DFT results

Task: estimate the MS-PBEl result for Mo2IrCo5 (space group No. 38).
Answer: volume 11.9 Å³ per atom